Task: estimate the DFT-r2SCAN result for ScTiRh6 in P4/mmm.
Answer: cell volume V 115.0 Å³ and number of formula units Z 1

Q: What does DFT (LDA) give for CuSn2 in Fm-3m?
A: The cell volume V (12 atoms) is 253.0 Å³.

Q: What does DFT-PBEsol give for ScAlO3 in R3c?
A: The cell volume V (hexagonal axes) is 292.5 Å³ and the number of formula units Z is 6.

Task: estimate the r2SCAN+rVV10 result for PdRuF7 in P21/m.
Answer: cell volume V 257.8 Å³ and number of atoms in the cell 18